Computed values

Task: estimate the r2SCAN+rVV10 result for amorphous Ti-La-O (cation ratio Ti:La = 52:48) (remark: a learned potential made the glass).
Answer: vibrational entropy at 300 K 2.56 k_B per atom and ZPVE 64.2 meV/atom

Task: estimate the r2SCAN+rVV10 result for amorphous germanium-tellurium-selenium (40 at.% Ge, 8 at.% Te and 52 at.% Se) (remark: a learned potential made the glass).
Answer: vibrational entropy at 300 K 4.88 k_B per atom and ZPVE 26.7 meV/atom

Q: What does r2SCAN+rVV10 give for amorphous SiN0.562 (2.362 g/cm3) (remark: a learned potential made the glass)?
A: The vibrational entropy at 300 K is 1.73 k_B per atom and the ZPVE is 86.4 meV/atom.

Q: What does r2SCAN+rVV10 give for amorphous As43Ge27Te30 (remark: a learned potential made the glass)?
A: The vibrational entropy at 300 K is 4.97 k_B per atom and the ZPVE is 25.3 meV/atom.